DFT results

Within r2SCAN+rVV10, TbZn(100) (Pm-3m) grown on Cu(100) (Fm-3m), coincidence cell 3 is found to have a work of separation W_sep of 3.42 J/m², a shortest film–substrate distance of 2.42 Å and a ΔΦ (TbZn relative to Cu) of -0.282 eV.
Within r2SCAN+rVV10, NiB(111) (Cmcm) grown on Zr(10-11) (P6_3/mmc) is found to have a work of separation W_sep of 4.37 J/m², a shortest film–substrate distance of 2.35 Å and a ΔΦ (NiB relative to Zr) of 1.49 eV.
Within r2SCAN+rVV10, Ba5Nb4O15(0001) (P-3m1) grown on LaBO3(011) (Pnma) is found to have a work of separation W_sep of 1.24 J/m², a shortest film–substrate distance of 2.51 Å and a potential step due to the interface dipole of -0.64 eV.
Fm-3m Pt(111) on C2/m In2Ge2O7(110), fit 2 was studied in r2SCAN+rVV10 (remark: this method failed a lab check: work of separation), where its work of separation W_sep equals 1.45 J/m².
Within r2SCAN+rVV10, Fm-3m TaC(100) on P-1 HfZrO4(001) [baddeleyite (001)], fit 2 (remark: this method failed a lab check: work of separation) is found to have a work of separation W_sep of 1.93 J/m².
Within r2SCAN+rVV10, I4/mcm TiSb2(110) on P-421m BaS3(001) (remark: this method failed a lab check: work of separation) is found to have a work of separation W_sep of 1.94 J/m².
Hf5Te4(100) (I4/m) grown on ZrO2(100) (Pca2_1) was studied in r2SCAN+rVV10 (remark: this method failed a lab check: work of separation), where its work of separation W_sep equals 1.10 J/m².
Within r2SCAN+rVV10, GdGaO3(100) (Pnma) grown on LiO(11-20) (P6_3/mmc) is found to have a work of separation W_sep of 1.55 J/m², a shortest film–substrate distance of 1.81 Å and a potential step due to the interface dipole of 1.06 eV.
TaC(100) (Fm-3m) grown on Ni3Sn4(001) (C2/m) was studied in r2SCAN+rVV10, where its work of separation W_sep equals 1.74 J/m², its shortest film–substrate distance equals 1.96 Å and its ΔΦ (TaC relative to Ni3Sn4) equals -0.821 eV.
Ia-3 Tm2O3(110) on F-43m ErNiSb(110) was studied in r2SCAN+rVV10, where its work of separation W_sep equals 1.29 J/m², its shortest film–substrate distance equals 2.10 Å and its potential step due to the interface dipole equals -1.66 eV.
Within r2SCAN+rVV10, CaMgC2O6(10-14) (R-3) grown on PbI2(0001) (P6_3mc) [4H polytype] is found to have a work of separation W_sep of 0.275 J/m², a shortest film–substrate distance of 3.40 Å and a potential step due to the interface dipole of 0.181 eV.
Within r2SCAN+rVV10, F-43m GaAs(100) on P63/mmc MoSe2(0001), fit 2 is found to have a work of separation W_sep of 0.325 J/m², a shortest film–substrate distance of 2.95 Å and a potential step due to the interface dipole of 0.270 eV.
Fm-3m Pt(111) on P63/mmc Ti(0001), fit 2 was studied in r2SCAN+rVV10, where its work of separation W_sep equals 6.44 J/m², its shortest film–substrate distance equals 2.40 Å and its ΔΦ (Pt relative to Ti) equals 1.13 eV.
Within r2SCAN+rVV10, Pr2O2S(01-11) (P-3m1) grown on CuGaS2(101) (I-42d) is found to have a work of separation W_sep of 0.643 J/m², a shortest film–substrate distance of 1.93 Å and a potential step due to the interface dipole of -0.866 eV.
BaMoO3(110) (Pm-3m) grown on InP(110) (F-43m) was studied in r2SCAN+rVV10 (remark: this method failed a lab check: work of separation), where its work of separation W_sep equals 1.30 J/m².
Pd(110) (Fm-3m) grown on TaN(10-11) (P-62m) was studied in r2SCAN+rVV10, where its work of separation W_sep equals 3.51 J/m², its shortest film–substrate distance equals 1.95 Å and its ΔΦ (Pd relative to TaN) equals 0.86 eV.
Within r2SCAN+rVV10, Fe2B(001) (I4/mcm) grown on CdP2(010) (Pna2_1) (remark: this method failed a lab check: work of separation) is found to have a work of separation W_sep of 2.11 J/m².
ZnSnP2(110) (I-42d) grown on CdTe(110) (F-43m) was studied in r2SCAN+rVV10, where its work of separation W_sep equals 0.58 J/m², its shortest film–substrate distance equals 2.46 Å and its potential step due to the interface dipole equals 0.57 eV.
Fd-3m La2Hf2O7(110) on Pnma Sb2S3(100) was studied in r2SCAN+rVV10, where its work of separation W_sep equals 0.61 J/m², its shortest film–substrate distance equals 2.11 Å and its potential step due to the interface dipole equals -0.80 eV.
P42/mmc PtS(112) on Cmc21 Zn2PN3(100) was studied in r2SCAN+rVV10, where its work of separation W_sep equals 0.964 J/m², its shortest film–substrate distance equals 2.18 Å and its potential step due to the interface dipole equals 0.721 eV.
Pm-3m ScPd3(100) on I4/mcm Ir3Si(101) was studied in r2SCAN+rVV10, where its work of separation W_sep equals 4.16 J/m², its shortest film–substrate distance equals 2.46 Å and its ΔΦ (ScPd3 relative to Ir3Si) equals -0.866 eV.
Within r2SCAN+rVV10, Ti5Si4(001) (P4_12_12) grown on KBr(100) (Fm-3m) (remark: this method failed a lab check: work of separation) is found to have a work of separation W_sep of 0.842 J/m².
TiSi2(010) (Cmcm) grown on SrTl(100) (Pm-3m) was studied in r2SCAN+rVV10, where its work of separation W_sep equals 2.07 J/m², its shortest film–substrate distance equals 2.96 Å and its ΔΦ (TiSi2 relative to SrTl) equals 2.47 eV.
Within r2SCAN+rVV10, BiInO3(010) (Pna2_1) grown on Cu2O(110) (Pn-3m) is found to have a work of separation W_sep of 1.34 J/m², a shortest film–substrate distance of 1.80 Å and a potential step due to the interface dipole of -0.257 eV.
YSF(0001) (P6_3/mmc) grown on BaZnO2(10-10) (P3_121) was studied in r2SCAN+rVV10, where its work of separation W_sep equals 1.70 J/m², its shortest film–substrate distance equals 2.11 Å and its potential step due to the interface dipole equals 3.68 eV.
RuP2(010) (Pnnm) grown on MoSe2(0001) (P6_3/mmc) was studied in r2SCAN+rVV10, where its work of separation W_sep equals 0.412 J/m², its shortest film–substrate distance equals 3.26 Å and its potential step due to the interface dipole equals 0.115 eV.
Al(001) bonded to AlF3(01−12) was studied in r2SCAN+rVV10 (remark: this method failed a lab check: a work of adhesion's change between two substrates), where its work of separation W_sep equals 0.38 J/m², its W_adh (upper limit 2 × metal surface energy) equals 0.38 J/m² and its wetting angle θ equals 133 °.
ZrB2(11-20) (P6/mmm) grown on ZrGe2(010) (Cmcm) was studied in r2SCAN+rVV10, where its work of separation W_sep equals 3.34 J/m², its shortest film–substrate distance equals 2.15 Å and its ΔΦ (ZrB2 relative to ZrGe2) equals -1.29 eV.
P6/mmm TiB2(10-11) on Fm-3m Cu(110) was studied in r2SCAN+rVV10, where its work of separation W_sep equals 3.12 J/m², its shortest film–substrate distance equals 2.07 Å and its ΔΦ (TiB2 relative to Cu) equals 0.126 eV.
Within r2SCAN+rVV10, K(110) (Im-3m) grown on Ni3B(011) (Pnma) is found to have a work of separation W_sep of 1.47 J/m², a shortest film–substrate distance of 3.03 Å and a ΔΦ (K relative to Ni3B) of -2.51 eV.
NiSi2(110) (Fm-3m) grown on Gd2O3(110) (Ia-3) was studied in r2SCAN+rVV10 (remark: this method failed a lab check: work of separation), where its work of separation W_sep equals 1.43 J/m².
Na(100) (Im-3m) grown on Th(111) (Fm-3m) was studied in r2SCAN+rVV10, where its work of separation W_sep equals 0.728 J/m², its shortest film–substrate distance equals 3.63 Å and its ΔΦ (Na relative to Th) equals -0.895 eV.